We ran r2SCAN, over all directions on B$_2$O$_6$Pb$_3$ (space group C2/m) and found that its average electron effective mass is 0.62 m_0.

We ran r2SCAN+U+rVV10 on MgMnSnCl6 (space group P-31c) and found that its separation of the two highest valence bands in the VBM spin channel is 0.56 eV.

We ran r2SCAN on BPSe$_4$ (space group I$\bar{4}$) and found that its single-crystal elastic constant C16 is -0.6 GPa.

When amorphous Sb18Se82 is calculated with r2SCAN+rVV10 (remark: a learned potential made the glass; this method failed its lab check; its conductivities tend to be low), the κ$_{AF}$ at 600 K is 0.140 W/m·K.